1. LuLaFe4 (space group F-43m): PET-OMat-S (machine-learned potential) unit cell volume (Z = 4) 394.3 Å³
2. CuPtAsSe2 (space group Cmc2_1): r2SCAN+rVV10 unit cell volume (20 atoms) 384.6 Å³
3. Ga5B3As8 (space group R3m): DFT-PBEsol unit cell volume (hexagonal axes, 48 atoms) 918.4 Å³, volume per atom 19.13 Å³
4. Ti2O (space group Pbcn): DFT-r2SCAN unit cell volume 144.6 Å³, number of atoms in the cell 12
5. Mg3Zn3B2N6 (space group I4mm): DFT-r2SCAN unit cell volume 292.2 Å³, number of atoms in the cell 28
6. Hf6Ga2Pb3C3 (space group P-3m1): DFT-r2SCAN unit cell volume 264.3 Å³, number of atoms in the cell 14
7. MgCd3O4 (space group Pm-3m): DFT-PBE unit cell volume 103.3 Å³, number of formula units Z 1
8. VTi3S4Te4 (space group P3m1): r2SCAN+rVV10 unit cell volume 281.0 Å³, number of formula units Z 1
9. barium divanadate (space group C2/m): rev-vdW-DF2 unit cell volume 400.7 Å³, number of atoms in the cell 22
10. AgCuCdSnTe4 (space group I-4): r2SCAN+rVV10 unit cell volume 502.9 Å³, number of formula units Z 2
11. Hg2Cd2SeTe3 (space group P3m1): r2SCAN-L unit cell volume 276.6 Å³, number of atoms in the cell 8
12. PtNi3Ge4 (space group P4/mmm): PET-OMat-S (machine-learned potential) unit cell volume 111.6 Å³, number of atoms in the cell 8
13. Mn4ZnSSeTe3 (space group Cm): MACE-MPA-0 (machine-learned potential) (remark: not the ground state) unit cell volume (Z = 2) 573.8 Å³, volume per atom 28.69 Å³
14. Ga5Al(BO3)6 (space group P-1): DFT-r2SCAN unit cell volume 253.8 Å³, number of atoms in the cell 30
15. Sc4Se (space group Cmce): DFT-r2SCAN unit cell volume 493.6 Å³, number of formula units Z 4
16. Nb6MoMn (space group Fmmm): MACE-MPA-0 (machine-learned potential) unit cell volume 544.6 Å³, number of atoms in the cell 32